Computed values

monoclinic TaNb₃P₄ (C2) | GGA-PBEsol | unit cell volume 248.2 Å³ | number of formula units Z 2
tetragonal Ca₃LaBiTe₃ (P4/mmm) | r²SCAN | unit cell volume 271.4 Å³ | number of formula units Z 1 | volume per atom 33.92 Å³
Ni3Ag3Sn2 (Pm) | PET-OMat-S (machine-learned potential) | unit cell volume 128.8 Å³ | number of atoms in the cell 8
Pb2TeS (R-3m) | LDA | unit cell volume (hexagonal axes) 340.7 Å³ | number of atoms in the cell 12
cubic InZn₂Sn (Fm3̄m) | r²SCAN | volume of the conventional unit cell 337.4 Å³ | number of atoms in the cell 16 | volume per atom 21.09 Å³
monoclinic Co₄GeSi₃ (P2₁) | GGA-PBEsol | cell volume 175.5 Å³ | number of formula units Z 2 | volume per atom 10.97 Å³
triclinic ScInGa₂Al₄O₁₂ (P1) | GGA-PBEsol | unit cell volume 216.2 Å³ | number of formula units Z 1
tetragonal Sc₄CoRu₃C₈ (I4̄2m) | vdW-DF3-opt1 | unit cell volume 355.9 Å³ | number of formula units Z 2
orthorhombic NiCoGe₄ (Cmmm) | SevenNet-l3i5 (machine-learned potential) (remark: doubtful: it relaxed to a cell whose proportions differ from the given one's by over 8%) | volume of the conventional unit cell 204.3 Å³ | number of formula units Z 2
rhombohedral Al₂PAs (R3m) | GGA-PBEsol | cell volume V (hexagonal axes) 259.9 Å³ | number of formula units Z 3
cubic Co₈Fe₄Si₃Ge (Pm3̄m) | r²SCAN | cell volume V 178.0 Å³ | number of atoms in the cell 16 | volume per atom 11.13 Å³
CaMgAsI (Pmm2) | PBE+D3 | cell volume (4 atoms) 143.1 Å³
rhombohedral Li₄Tl₂CSe (R3̄m) | GGA-PBE | volume of the unit cell (hexagonal axes) 460.0 Å³ | number of formula units Z 3 | volume per atom 19.17 Å³
rhombohedral Au₃VSSe₃ (R3m) | r²SCAN | unit-cell volume (hexagonal axes, Z = 3) 636.0 Å³
hexagonal Sc₆RuP₂ (P6̄2m) | r²SCAN+D3(BJ)-ATM | cell volume V 170.8 Å³ | number of atoms in the cell 9
InHgBi2As2 (Pm) | HSE06 | volume of the conventional unit cell (6 atoms) 165.1 Å³
orthorhombic SrCaZr₂O₆ (Cmmm) | r²SCAN+rVV10 | volume of the conventional unit cell (20 atoms) 269.6 Å³
Ba2PbO (I4/mcm) | GGA-PBE | conventional cell volume (Z = 4) 562.4 Å³
orthorhombic Rb₂TlHgCl₅ (Cmcm) | r²SCAN+rVV10 | conventional cell volume 1068 Å³ | number of formula units Z 4 | volume per atom 29.67 Å³
3R-MoS2 (R3m) | SevenNet-l3i5+D3(BJ) (machine-learned potential) | unit-cell volume (hexagonal axes, Z = 3) 156.1 Å³
tetragonal Li₂CaGeO₄ (I4̄2m) | HSE06 | cell volume (Z = 2) 174.2 Å³
hexagonal CsHgSb (P6₃/mmc) | GGA-PBE | volume of the conventional unit cell (6 atoms) 254.4 Å³ | volume per atom 42.41 Å³
tetragonal YPbPSe (P4/mmm) | GGA-PBE | unit cell volume (Z = 1) 104.4 Å³
isoferroplatinum (FePt₃) | HSE06+D3 | volume of the unit cell 56.80 Å³ | number of formula units Z 1